Computed values

Compound & Symmetry & Theory & Result \\
\hline
AgLiTe$_{3}$U & Cmcm, No. 63 & r²SCAN+rVV10 & formation energy relative to the convex hull 66 meV per atom; atomisation energy per atom 3.82 eV per atom; volumetric mass density 6.94 g/cm³; DFT+SOC formation energy -0.767 eV per atom \\
Br$_{4}$HPu & P-1, No. 2 & r²SCAN+rVV10 & formation energy relative to the convex hull 57 meV per atom; atomisation energy per atom 3.32 eV per atom; volumetric mass density 5.13 g/cm³; DFT+SOC formation energy -1.303 eV per atom \\
Cl$_{6}$LiRbRu & P312, No. 149 & r²SCAN+rVV10 & formation energy relative to the convex hull 63 meV per atom; atomisation energy per atom 3.31 eV per atom; volumetric mass density 2.72 g/cm³ \\
Al$_{2}$Fr$_{3}$H$_{9}$ & P6$_{3}$/mmc, No. 194 & r2SCAN meta-GGA & formation energy relative to the convex hull 0.0 meV per atom; volumetric mass density 4.57 g/cm³; DFT+SOC formation energy -0.301 eV per atom \\
F$_{6}$H$_{3}$OV & P-1, No. 2 & r²SCAN+rVV10 & formation energy relative to the convex hull 0.0 meV per atom; atomisation energy per atom 4.09 eV per atom; volumetric mass density 2.81 g/cm³ \\
K$_{2}$MgO$_{4}$Si & Pca2$_{1}$, No. 29 & r2SCAN meta-GGA & formation energy relative to the convex hull 0.0 meV per atom; atomisation energy per atom 5.10 eV per atom; volumetric mass density 2.78 g/cm³ \\
Cs$_{4}$O$_{4}$Ru & C2/m, No. 12 & r²SCAN+rVV10 & formation energy relative to the convex hull 0.0 meV per atom; atomisation energy per atom 3.78 eV per atom; volumetric mass density 5.41 g/cm³ \\
CCe$_{3}$Cl$_{5}$ & C2/c, No. 15 & r²SCAN+U & formation energy relative to the convex hull 0.0 meV per atom; volumetric mass density 4.19 g/cm³ \\
CsF$_{6}$HgNa & P312, No. 149 & r2SCAN meta-GGA & formation energy relative to the convex hull 24 meV per atom; atomisation energy per atom 2.79 eV per atom; volumetric mass density 4.11 g/cm³; DFT+SOC formation energy -1.967 eV per atom \\
Fr3IBr2 & P-3m1 & r²SCAN+rVV10 & formation energy relative to the convex hull 58 meV per atom; volumetric mass density 4.99 g/cm³; DFT+SOC formation energy -1.848 eV per atom \\
AgBiF$_{6}$Li$_{2}$ & R3, No. 146 & r2SCAN meta-GGA & formation energy relative to the convex hull 27 meV per atom; atomisation energy per atom 3.88 eV per atom; volumetric mass density 6.24 g/cm³; DFT+SOC formation energy -2.465 eV per atom \\
HfKRbS$_{3}$ & C2/c, No. 15 & r²SCAN+rVV10 & formation energy relative to the convex hull 34 meV per atom; atomisation energy per atom 4.65 eV per atom; volumetric mass density 3.74 g/cm³; DFT+SOC formation energy -1.700 eV per atom \\
BaCu$_{2}$Se$_{2}$ & P-3m1, No. 164 & r2SCAN meta-GGA & formation energy relative to the convex hull 88 meV per atom; atomisation energy per atom 3.94 eV per atom; volumetric mass density 6.18 g/cm³ \\
Br$_{6}$CsIn$_{2}$Sc & P2$_{1}$/c, No. 14 & r²SCAN+rVV10 & formation energy relative to the convex hull 43 meV per atom; atomisation energy per atom 3.40 eV per atom; volumetric mass density 4.22 g/cm³ \\
CaNiO$_{6}$Si$_{2}$ clinopyroxene & - & r²SCAN+U & formation energy relative to the convex hull 0.0 meV per atom; volumetric mass density 3.81 g/cm³ \\
C22H22I8N4S4 & P-1 & r²SCAN+rVV10 & formation energy relative to the convex hull 211 meV per atom; atomisation energy per atom 4.43 eV per atom; volumetric mass density 2.70 g/cm³; DFT+SOC formation energy -0.023 eV per atom \\
Ag$_{3}$S$_{6}$ScY$_{2}$ & C2/m, No. 12 & r2SCAN meta-GGA & formation energy relative to the convex hull 38 meV per atom; atomisation energy per atom 4.70 eV per atom; volumetric mass density 4.63 g/cm³ \\
Cl$_{3}$HK$_{4}$ & Cmmm, No. 65 & r²SCAN+rVV10 & formation energy relative to the convex hull 15 meV per atom; atomisation energy per atom 3.02 eV per atom; volumetric mass density 1.90 g/cm³ \\
C$_{4}$H$_{8}$CdO$_{6}$ & P2$_{1}$/c, No. 14 & r²SCAN+rVV10 & formation energy relative to the convex hull 70 meV per atom; atomisation energy per atom 4.46 eV per atom; volumetric mass density 2.64 g/cm³ \\
Sr3FeMoO7 & No. 107 & r²SCAN+U & formation energy relative to the convex hull 6 meV per atom; volumetric mass density 5.40 g/cm³ \\
La$_{2}$O$_{6}$U & Immm, No. 71 & r2SCAN meta-GGA & formation energy relative to the convex hull 0.0 meV per atom; atomisation energy per atom 7.05 eV per atom; volumetric mass density 7.98 g/cm³; DFT+SOC formation energy -3.698 eV per atom \\
Cr$_{2}$HfMgS$_{6}$ & R3, No. 146 & r2SCAN meta-GGA & formation energy relative to the convex hull 91 meV per atom; atomisation energy per atom 4.60 eV per atom; volumetric mass density 4.39 g/cm³; DFT+SOC formation energy -1.323 eV per atom \\
F$_{5}$PuSr & C2/c, No. 15 & r2SCAN meta-GGA & formation energy relative to the convex hull 61 meV per atom; atomisation energy per atom 5.50 eV per atom; volumetric mass density 6.91 g/cm³; DFT+SOC formation energy -4.138 eV per atom \\
InNiPaS$_{3}$ & Cmcm, No. 63 & r2SCAN meta-GGA & formation energy relative to the convex hull 36 meV per atom; atomisation energy per atom 4.91 eV per atom; volumetric mass density 6.09 g/cm³; DFT+SOC formation energy -1.198 eV per atom \\
FLaSe & Pnma, No. 62 & r²SCAN+rVV10 & formation energy relative to the convex hull 104 meV per atom; atomisation energy per atom 5.88 eV per atom; volumetric mass density 5.22 g/cm³ \\
Na4Ga3Si3O12Cl & P-43n & r2SCAN meta-GGA & formation energy relative to the convex hull 0.0 meV per atom; atomisation energy per atom 5.20 eV per atom; volumetric mass density 2.85 g/cm³ \\
CCs$_{2}$I$_{18}$Zr$_{7}$ & R-3, No. 148 & r²SCAN+rVV10 & formation energy relative to the convex hull 0.0 meV per atom; atomisation energy per atom 4.01 eV per atom; volumetric mass density 5.41 g/cm³; DFT+SOC formation energy -1.234 eV per atom \\
C$_{2}$H$_{7}$NS & Cc, No. 9 & r²SCAN+rVV10 & formation energy relative to the convex hull 79 meV per atom; atomisation energy per atom 3.81 eV per atom; volumetric mass density 1.25 g/cm³ \\
C$_{2}$H$_{4}$N$_{6}$O$_{4}$ & P-1, No. 2 & r²SCAN+rVV10 & formation energy relative to the convex hull 581 meV per atom; atomisation energy per atom 4.18 eV per atom; volumetric mass density 1.84 g/cm³ \\
Ba3BiIr2O9 & C2/c & r2SCAN meta-GGA & formation energy relative to the convex hull 7 meV per atom; atomisation energy per atom 5.10 eV per atom; volumetric mass density 8.45 g/cm³; DFT+SOC formation energy -1.865 eV per atom \\
Bi$_{2}$MnS$_{4}$ & Fd-3m, No. 227 & r²SCAN+rVV10 & formation energy relative to the convex hull 49 meV per atom; atomisation energy per atom 3.57 eV per atom; volumetric mass density 5.64 g/cm³; DFT+SOC formation energy -0.492 eV per atom \\
kotoite-type B$_{2}$Cd$_{3}$O$_{6}$ & - & r2SCAN meta-GGA & formation energy relative to the convex hull 0.0 meV per atom; atomisation energy per atom 4.89 eV per atom; volumetric mass density 5.83 g/cm³ \\